Calculated properties

[r2SCAN+U] YMn3(BO3)4 (R3): isochoric heat capacity (50 K) = 32 J/(mol K), isochoric heat capacity (100 K) = 114 J/(mol K), isochoric heat capacity (200 K) = 240 J/(mol K), isochoric heat capacity (298 K) = 314 J/(mol K), isochoric heat capacity (600 K) = 422 J/(mol K), isochoric heat capacity (1000 K) = 466 J/(mol K)
[r2SCAN meta-GGA] ScCoBi (F-43m): energy above hull = 230 meV/atom, cohesive energy = 4.02 eV/atom, states at Fermi level = 0.86 per eV per atom, unenhanced Sommerfeld coefficient = 6.06 mJ/(mol K²), density = 8.52 g/cm³, formation energy with spin-orbit coupling = -0.295 eV/atom
[PBEsol+DMFT] Y2CoPdC (P4/mmm): electronic heat capacity coefficient γ = 7.370 mJ/(mol K²)
[r2SCAN meta-GGA] Sc2S3 (C2/m): isochoric heat capacity (50 K) = 17.0 J/(mol K), isochoric heat capacity (100 K) = 57.0 J/(mol K), isochoric heat capacity (200 K) = 98.5 J/(mol K), isochoric heat capacity (298 K) = 111.5 J/(mol K), isochoric heat capacity (600 K) = 121.5 J/(mol K), isochoric heat capacity (1000 K) = 123.5 J/(mol K)